Computed values

DFT (r2SCAN) run on orthorhombic Ag4 Ca1 Zn1 in Pmma, orthorhombic finished: hyperbolic spectral bandwidth Δ(ħω) = 0.00 eV, mean imaginary part of the interband dielectric function from 800 to 2500 nm = 51
r²SCAN + SOC run on rhombohedral Ag1 La1 O2 in R-3m, rhombohedral, valence-band holes finished: (S²σ/τ)_max at T = 300 K = 30 ×10¹⁰ W/(m K² s), (S²σ/τ)_max at T = 600 K = 55 ×10¹⁰ W/(m K² s), (S²σ/τ)_max at T = 900 K = 71 ×10¹⁰ W/(m K² s)
hybrid DFT (HSE06) run on rutile TiO2 in P42/mnm, interstitial N finished: E(−/3−) - E_VBM = 2.78 eV, E_CBM - E(−/3−) = 0.62 eV
DFT (r2SCAN) run on Pd4Cu2Ag3 in C2/m finished: D(EF) = 0.44 per eV per atom
DFT (r2SCAN) run on triclinic B1 Eu1 O3 in P-1, triclinic finished: CBM effective mass = 12.00 m_e
r²SCAN+U shifted to the HSE06 gap run on monoclinic Ba2 F6 O1 V1 in Cc, monoclinic finished: long-wavelength refractive index = 1.63, ε∞ = 2.67, n(589 nm) = 1.65, birefringence in the long-wavelength limit = 0.152, birefringence Δn at 589 nm = 0.167, Abbe coefficient = 52
r²SCAN + SOC run on orthorhombic Co3 Nb1 Ti2 in Imma, orthorhombic finished: orbital magnetic moment of niobium with spins along c = -0.011 Bohr magnetons, local orbital moment on Nb for spin quantisation along the a axis = -0.010 Bohr magnetons
DFT (r2SCAN) run on CeY3Pa4C8 in R-3m, (01-12) surface (remark: on the CeYPa2C4 side of (01−12), next to C, Ce, Pa and Y) finished: dissociative chemisorption energy of N2 with fragments on neighbouring sites at the r²SCAN level = -2.02 eV